## K4RbCsBr6 in C2/m, No. 12
PET-OMat-S (machine-learned potential) results
cell volume (Z = 2): 976.5 Å³

## Na3Pu2F8 in Cmmm
r2SCAN+U results
cell volume (Z = 2): 364.0 Å³

## L12 ScPt3 in Pm-3m
r²SCAN results
cell volume: 62.96 Å³
number of atoms in the cell: 4
volume per atom: 15.74 Å³

## Al2NiPt in I-4m2, No. 119
r²SCAN results
cell volume (Z = 2): 105.6 Å³
volume per atom: 13.19 Å³

## Al5As2PSe3 in Pmm2, No. 25
r²SCAN results
cell volume (11 atoms): 259.5 Å³
volume per atom: 23.59 Å³

## C4H10 in P21/c
HSE06+D3 results
remark: doubtful: two programs disagree under rVV10
cell volume: 215.7 Å³
number of atoms in the cell: 28

## C4H5F2NO2 in P2_1/c, No. 14
HSE06+D3(BJ) results
cell volume (Z = 4): 523.8 Å³

## Cd2Na2O3 in I4_1md, No. 109
GGA-PBE results
cell volume: 447.2 Å³
number of atoms in the cell: 28

## Ge2Sb2SeTe4 in Cm, No. 8
r²SCAN results
cell volume: 552.6 Å³
number of formula units Z: 2
volume per atom: 30.70 Å³

## WKCsO2F4 in Cm, No. 8
PET-MAD-S 1.6 (machine-learned potential) results
cell volume (18 atoms): 321.8 Å³

## MnAg5 in Cmmm
SevenNet-l3i5 (machine-learned potential) results
cell volume: 212.0 Å³
number of formula units Z: 2

## ZrTiN2 in P4/mmm, No. 123
GGA-PBEsol results
cell volume: 42.76 Å³
number of formula units Z: 1

## TiTlF5 in I2_12_12_1, No. 24
r2SCAN+U results
cell volume: 455.8 Å³
number of atoms in the cell: 28

## TiMnBr4 in P-3m1, No. 164
r2SCAN+rVV10 results
cell volume (Z = 1): 157.4 Å³
volume per atom: 26.24 Å³

## AlMo4C3 in P6_3/mmc, No. 194
PET-OMat-S (machine-learned potential) results
cell volume (16 atoms): 192.3 Å³

## In2Al2AsSb3 in R3m
PET-MAD-S 1.6 (machine-learned potential) results
cell volume (hexagonal axes): 731.3 Å³
number of formula units Z: 3

## Nb2TiZr3Sb2 in I4mm, No. 107
PET-OMat-S (machine-learned potential) results
cell volume: 329.2 Å³
number of atoms in the cell: 16
volume per atom: 20.57 Å³

## Hg2Ca3Se3 in P4/mmm, No. 123
r2SCAN+rVV10 results
cell volume (Z = 3): 623.8 Å³

## Ga3AsN2 in Cmc21
r2SCAN+rVV10 results
cell volume (24 atoms): 342.2 Å³
volume per atom: 14.26 Å³

## TiNb2HfO8 in Imm2, No. 44
GGA-PBEsol results
cell volume: 277.8 Å³
number of formula units Z: 2

## ZnHgCd2Te4 in Pmm2, No. 25
PET-OMAD-S (machine-learned potential) results
cell volume: 261.3 Å³
number of formula units Z: 1

## TlErTe2 in R-3m, No. 166
GGA-PBEsol results
cell volume (hexagonal axes): 390.5 Å³
number of atoms in the cell: 12

## CuAu2 in P4/nmm, No. 129
PET-MAD-S 1.6 (machine-learned potential) results
cell volume: 94.07 Å³
number of formula units Z: 2

## Mn7Ni2Mg11Ge10O40 in R-3m, No. 166
r2SCAN+U results
cell volume (hexagonal axes, Z = 3): 2188 Å³

## PdTe2Se3 in Pm
r²SCAN results
cell volume: 153.8 Å³
number of atoms in the cell: 6
volume per atom: 25.63 Å³

## Ga3InSb3As in Cm, No. 8
GGA-PBEsol results
cell volume: 455.9 Å³
number of atoms in the cell: 16

## face-centered cubic Pt
r2SCAN+rVV10 results
cell volume: 60.88 Å³
number of atoms in the cell: 4

## Co11Si5 in Pm-3m, No. 221
SevenNet-0 (machine-learned potential) results
cell volume (16 atoms): 169.9 Å³

## PtAgCuAl in Pmmm
EAM (force field) results
remark: doubtful: it relaxed to a cell whose proportions differ from the given one's by over 8%
cell volume (4 atoms): 58.49 Å³

## Sn in R-3m, No. 166
GGA-PBEsol results
cell volume (hexagonal axes): 237.3 Å³
number of atoms in the cell: 9

## Mn3TaTi2 in P4/mmm, No. 123
GGA-PBEsol results
cell volume: 78.62 Å³
number of atoms in the cell: 6

## Ag2Mg3Ba in C2/m, No. 12
r²SCAN results
cell volume: 634.8 Å³
number of formula units Z: 4
volume per atom: 26.45 Å³